CoIr5Al6 in Cmmm, #65 by r²SCAN => electric field gradient (EFG) Vzz at cobalt nuclei -0.36 ×10²¹ V/m², asymmetry parameter of the electric field gradient at Co 0.72, Co quadrupolar coupling magnitude 3.66 MHz, frequency of the uppermost Co NQR line 0.742 MHz
pyrochlore Pb2Sb2O7 by r²SCAN => electric field gradient (EFG) Vzz at lead nuclei -54.3 ×10²¹ V/m², asymmetry parameter of the electric field gradient at Pb 0.00, electric field gradient (EFG) Vzz at antimony nuclei -3.89 ×10²¹ V/m², asymmetry parameter of the electric field gradient at Sb 0.00, Sb quadrupolar coupling magnitude 51.0 MHz, frequency of the uppermost Sb NQR line 15.3 MHz
Zr2MnSi2 in C2/m, #12 by r²SCAN => electric field gradient (EFG) Vzz at manganese nuclei -2.30 ×10²¹ V/m², asymmetry parameter of the electric field gradient at Mn 0.38, Mn quadrupolar coupling magnitude 18.4 MHz, frequency of the uppermost Mn NQR line 5.37 MHz
Rb2CrCl5·H2O in Pnma, #62 by r2SCAN+U => electric field gradient (EFG) Vzz at rubidium nuclei 2.33 ×10²¹ V/m², asymmetry parameter of the electric field gradient at Rb 0.38, Rb quadrupolar coupling magnitude 7.53 MHz, frequency of the uppermost Rb NQR line 3.86 MHz, electric field gradient (EFG) Vzz at chromium nuclei 1.32 ×10²¹ V/m², asymmetry parameter of the electric field gradient at Cr 0.05
Ca2Au2InGa3 in Cm, #8 by r²SCAN => electric field gradient (EFG) Vzz at indium nuclei -6.00 ×10²¹ V/m², asymmetry parameter of the electric field gradient at In 0.27, In quadrupolar coupling magnitude 112 MHz, frequency of the uppermost In NQR line 18.5 MHz
Gd3NbO7 in Pnma, #62 by r²SCAN => electric field gradient (EFG) Vzz at niobium nuclei 6.46 ×10²¹ V/m², asymmetry parameter of the electric field gradient at Nb 0.24, Nb quadrupolar coupling magnitude 50.0 MHz, frequency of the uppermost Nb NQR line 8.30 MHz
ZrMnCoSi2 in I-4m2 by r²SCAN => electric field gradient (EFG) Vzz at silicon nuclei 1.00 ×10²¹ V/m², asymmetry parameter of the electric field gradient at Si 0.86
RaMg3Pb2 in C2/m, #12 by r²SCAN => electric field gradient (EFG) Vzz at radium nuclei -6.50 ×10²¹ V/m², asymmetry parameter of the electric field gradient at Ra 0.96